Computed values

When tetragonal MgNi7As2 (I4/mmm) is calculated with r2SCAN, the E_above_hull is 79 meV atom⁻¹, the cohesive energy per atom is 4.16 eV atom⁻¹, the density of states at the Fermi level is 0.40 per eV per atom, the bare electronic specific heat coefficient γ is 9.5 mJ/(mol K²) and the crystallographic density Dx is 7.71 g cm⁻³.

When tetragonal TiCuAg (P4/nmm) is calculated with r2SCAN, the E_above_hull is 69 meV atom⁻¹, the cohesive energy per atom is 3.84 eV atom⁻¹, the density of states at the Fermi level is 0.31 per eV per atom, the bare electronic specific heat coefficient γ is 2.22 mJ/(mol K²) and the crystallographic density Dx is 7.94 g cm⁻³.

When Nd3Mn4Sn4 (Immm) is calculated with r2SCAN, the E_above_hull is 0.0 meV atom⁻¹, the density of states at the Fermi level is 0.52 per eV per atom, the bare electronic specific heat coefficient γ is 13.6 mJ/(mol K²), the crystallographic density Dx is 7.16 g cm⁻³, the net magnetisation without the 4f contribution is 0.00 μB per formula unit and the E_form (SOC) is -0.540 eV atom⁻¹.

We ran r2SCAN on cubic LiMgPdSb (F-43m) and found that its E_above_hull is 91 meV atom⁻¹, its cohesive energy per atom is 3.09 eV atom⁻¹, its density of states at the Fermi level is 0.10 per eV per atom, its bare electronic specific heat coefficient γ is 0.92 mJ/(mol K²), its crystallographic density Dx is 6.27 g cm⁻³ and its E_form (SOC) is -0.606 eV atom⁻¹.

We ran r2SCAN on orthorhombic Y2NiP (Amm2) and found that its E_above_hull is 67 meV atom⁻¹, its cohesive energy per atom is 5.13 eV atom⁻¹, its density of states at the Fermi level is 0.63 per eV per atom, its bare electronic specific heat coefficient γ is 5.92 mJ/(mol K²) and its crystallographic density Dx is 5.47 g cm⁻³.

We ran r2SCAN on tetragonal Mg8NiIn5 (I-4) and found that its E_above_hull is 89 meV atom⁻¹, its cohesive energy per atom is 2.23 eV atom⁻¹, its density of states at the Fermi level is 0.31 per eV per atom, its bare electronic specific heat coefficient γ is 10.4 mJ/(mol K²) and its crystallographic density Dx is 4.36 g cm⁻³.

When La3Ag2Ga7 (R-3m) is calculated with r2SCAN, the E_above_hull is 108 meV atom⁻¹, the cohesive energy per atom is 3.66 eV atom⁻¹, the density of states at the Fermi level is 0.35 per eV per atom, the bare electronic specific heat coefficient γ is 10.0 mJ/(mol K²) and the crystallographic density Dx is 7.50 g cm⁻³.

We ran r2SCAN on orthorhombic MgAg3Sn (Cmcm) and found that its E_above_hull is 44 meV atom⁻¹, its cohesive energy per atom is 2.78 eV atom⁻¹, its density of states at the Fermi level is 0.27 per eV per atom, its bare electronic specific heat coefficient γ is 3.25 mJ/(mol K²), its crystallographic density Dx is 8.19 g cm⁻³ and its E_form (SOC) is -0.059 eV atom⁻¹.

When tetragonal Zr2NbPt (P4/mmm) is calculated with r2SCAN, the E_above_hull is 94 meV atom⁻¹, the cohesive energy per atom is 6.40 eV atom⁻¹, the density of states at the Fermi level is 0.85 per eV per atom, the bare electronic specific heat coefficient γ is 8.04 mJ/(mol K²), the crystallographic density Dx is 10.29 g cm⁻³ and the E_form (SOC) is -0.523 eV atom⁻¹.

We ran r2SCAN on orthorhombic Y2Ir3Ge4 (Cmce) and found that its E_above_hull is 58 meV atom⁻¹, its cohesive energy per atom is 5.81 eV atom⁻¹, its density of states at the Fermi level is 0.36 per eV per atom, its bare electronic specific heat coefficient γ is 7.56 mJ/(mol K²), its crystallographic density Dx is 11.1 g cm⁻³ and its E_form (SOC) is -0.790 eV atom⁻¹.

When orthorhombic BaMg2Cu (Cmcm) is calculated with r2SCAN, the E_above_hull is 35 meV atom⁻¹, the cohesive energy per atom is 2.41 eV atom⁻¹, the density of states at the Fermi level is 0.59 per eV per atom, the bare electronic specific heat coefficient γ is 5.52 mJ/(mol K²) and the crystallographic density Dx is 3.76 g cm⁻³.

When monoclinic La2Ni7Al3 (P2/m) is calculated with r2SCAN, the E_above_hull is 39 meV atom⁻¹, the cohesive energy per atom is 4.72 eV atom⁻¹, the density of states at the Fermi level is 0.66 per eV per atom, the bare electronic specific heat coefficient γ is 18.6 mJ/(mol K²) and the crystallographic density Dx is 7.00 g cm⁻³.